Simulation summary

## NiAs-type ScTe (space group P63/mmc), -2.4% uniaxial strain along [0001]
MACE-MPA-0 (machine-learned potential) results
remark: without LO-TO splitting
highest Γ-point phonon frequency: 185 1/cm

## W3Nb2 (space group I4/mmm)
DFT (PBEsol) results
remark: without LO-TO splitting
highest Γ-point phonon frequency: 256 1/cm

## D022 VAl3, -2.4% uniaxial strain along [110], other dimensions held
DFT (PBE) results
remark: without LO-TO splitting
highest Γ-point phonon frequency: 422 1/cm

## cubic NaTaO3, +2% biaxial strain in the (001) plane
SevenNet-0 (machine-learned potential) results
remark: without LO-TO splitting
highest Γ-point phonon frequency: 548 1/cm

## ScY2GaN4 (space group R-3m)
PET-OMat-S (machine-learned potential) results
remark: without LO-TO splitting
highest Γ-point phonon frequency: 592 1/cm

## Pb2CdTe3 (space group P-3m1)
PET-OMAD-S (machine-learned potential) results
remark: without LO-TO splitting
highest Γ-point phonon frequency: 115 1/cm

## HfSiC2 (space group P3m1), at 6 GPa
DFT (PBEsol) results
remark: without LO-TO splitting
highest Γ-point phonon frequency: 810 1/cm

## Li4SeBr2 (space group R3m)
r2SCAN+D4 results
remark: without LO-TO splitting
highest Γ-point phonon frequency: 387 1/cm